r²SCAN+rVV10 gives beta-silver cadmium iodide [#82] a net magnetic moment of 0.00 μB/formula unit.
PBEsol predicts that MgCrTeO$_{6}$ [#149] (remark: another spin order may be lower) has a net magnetic moment of 2.00 μB/formula unit.
HSE06 gives LiTa(BO$_{3}$)$_{2}$ [#148] a net magnetic moment of 0.00 μB/formula unit.
rev-vdW-DF2 predicts that BiCdAsBr$_{2}$ [#156] has a net magnetic moment of 0.00 μB/formula unit.